First-principles data

Formula & Symmetry & Functional & Volume of the unit cell [Å³] & Number of formula units Z \\
\hline
triclinic C$_{12}$H$_{4}$N$_{2}$Te$_{2}$ & P$\bar{1}$, no. 2 & rVV10 & 551.3 & 2 \\